Q: What does r²SCAN give for RbLiB2H8 (space group Cmc21, #36)?
A: The gap slope with pressure is -35.1 meV/GPa, the calculated gap slope with log volume is 0.56 eV and the hydrostatic bulk modulus is 16.1 GPa.